Calculated properties

## Zr2Rh6B (Fm-3m)
r2SCAN meta-GGA results
cell volume: 514.8 Å³
number of atoms in the cell: 36

## WZ indium monoarsenide
optB86b-vdW results
unit cell volume (4 atoms): 115.9 Å³

## KBi2O2Cl3 (Cmcm)
r2SCAN meta-GGA results
unit cell volume: 727.4 Å³
number of atoms in the cell: 32

## SbB3P2As2 (P3m1)
r2SCAN+D3(BJ)-ATM+SOC results
cell volume V: 124.9 Å³
number of atoms in the cell: 8

## Cs2BaNb2O7 (Fmm2)
r2SCAN meta-GGA results
unit-cell volume (Z = 4): 804.5 Å³
volume per atom: 16.76 Å³

## ordered In0.4Al0.6As0.2P0.8 (R3m)
HSE06 hybrid DFT results
conventional cell volume (hexagonal axes, 30 atoms): 689.3 Å³

## MnPd8Zn2 (C2/m)
r2SCAN meta-GGA results
conventional cell volume (22 atoms): 321.9 Å³
volume per atom: 14.63 Å³

## VNi2 (C2/m)
DFT (PBEsol) results
volume of the conventional unit cell: 65.94 Å³
number of atoms in the cell: 6

## Sr2MnO3 (Immm)
optPBE-vdW results
unit-cell volume (Z = 2): 181.1 Å³

## BaCuSbSe3 (Ama2)
r2SCAN meta-GGA results
unit-cell volume (24 atoms): 633.1 Å³
volume per atom: 26.38 Å³

## high-temperature clinoenstatite (MgSiO3) (C2/c)
DFT (PBE) results
cell volume (Z = 8): 449.6 Å³

## Zr2CN (Pmmm)
MACE-MPA-0 (machine-learned potential) results
cell volume (16 atoms): 202.6 Å³